DFT results

C3 Ca3 Se1 (space group P-6m2), uniaxial [0001] strain of -0.75% by SG4 (remark: without LO-TO splitting) => highest Γ-point phonon frequency 1730 cm-1
Sr2MgBiP (space group Cmc21) by r2SCAN+rVV10 (remark: without LO-TO splitting) => highest Γ-point phonon frequency 276 cm-1
AlBNP (space group Pmm2), -3% biaxial strain in the (010) plane, other dimensions held by CHGNet 0.3.0 (machine-learned potential) (remark: doubtful: it relaxed to a cell whose proportions differ from the given one's by over 8%; without LO-TO splitting) => highest Γ-point phonon frequency 541 cm-1
Bi2 Ca1 O6 Zr1 (space group R3), at p = 1.5 GPa by r2SCAN (remark: without LO-TO splitting) => highest Γ-point phonon frequency 652 cm-1
As1 O1 S2 Y3 (space group C2/m) by MACE-MPA-0 (machine-learned potential) (remark: without LO-TO splitting) => highest Γ-point phonon frequency 414 cm-1
Ac2 Cs2 S3 Se1 (space group Pm), uniaxial [100] strain of +0.8% by r2SCAN (remark: without LO-TO splitting) => highest Γ-point phonon frequency 230 cm-1
Be1 Ca1 S4 Zn2 (space group P3m1) by LC-ωPBE (remark: without LO-TO splitting) => highest Γ-point phonon frequency 633 cm-1
Pd2Ag2Zn (space group I4/mmm) by PET-OMat-S (machine-learned potential) (remark: without LO-TO splitting) => highest Γ-point phonon frequency 202 cm-1
Ge1 Mo2 Si7 W2 (space group I4mm), at p = 1.5 GPa by r2SCAN (remark: without LO-TO splitting) => highest Γ-point phonon frequency 441 cm-1
HfAu3 (space group Pmmn) by r2SCAN (remark: without LO-TO splitting) => highest Γ-point phonon frequency 156 cm-1
L12 LaSn$_3$ by r2SCAN (remark: without LO-TO splitting) => highest Γ-point phonon frequency 141 cm-1
Cd3Zn2STe4 (space group Cm) by r2SCAN (remark: without LO-TO splitting) => highest Γ-point phonon frequency 283 cm-1